Calculated properties

According to r2SCAN, Fe4Pt5Au (#123) has a cell volume (Z = 1) of 144.3 Å³.